Within r2SCAN meta-GGA, rhombohedral Fe6Co (R-3m, no. 166) is found to have a cell volume V (hexagonal axes) of 241.5 Å³ and a number of atoms in the cell of 21. Within r2SCAN meta-GGA, cubic Y6Pd16Al7 (Fm-3m, no. 225) is found to have a unit cell volume (Z = 4) of 2010 Å³.